Simulation summary

Compound	Symmetry	Method	Remark	Result
C<sub>2</sub>CuZn<sub>7</sub>	P4/mmm	LDA	-	cell volume V (Z = 1) 129.3 Å³
CsFHgS	P-1	HSE06	-	unit cell volume 266.3 Å³; number of atoms in the cell 8; volume per atom 33.29 Å³
CaCu5-type Cu<sub>5</sub>La	P6/mmm	r2SCAN	-	volume of the unit cell 93.12 Å³; number of atoms in the cell 6
HfZn	Pm-3m	SevenNet-l3i5 (machine-learned potential)	-	cell volume (Z = 1) 36.04 Å³; volume per atom 18.02 Å³
Au<sub>2</sub>Pd<sub>6</sub>Zn	C2/m	r2SCAN	-	unit cell volume (18 atoms) 275.6 Å³
γ-CuTi-type AgTi	-	SCAN	-	volume of the unit cell (Z = 2) 67.87 Å³
Co<sub>2</sub>CrNi<sub>2</sub>	C2/m	PBEsol	doubtful	cell volume V 104.0 Å³; number of atoms in the cell 10
FeMoPPb	Pm	PBE	-	cell volume 133.3 Å³; number of atoms in the cell 8; volume per atom 16.66 Å³